With DFT-r2SCAN, we obtain for Rh6Sn3B2Bi2 (P-62m) an energy above hull of 34 meV/atom, a cohesive energy of 4.95 eV/atom, a states at Fermi level of 0.40 per eV per atom, an unenhanced Sommerfeld coefficient of 12.2 mJ/(mol K²), a density of 10.71 g/cm³ and a formation energy with spin-orbit coupling of -0.360 eV/atom. Calculations on Ag3In with Cu on 6 of 15 Ag sites with DFT-r2SCAN yield a volume change on forming from the elements of -6.87 %, a heat of formation of 0.00967 eV/atom and an energy above competing phases of 0.053 eV/atom.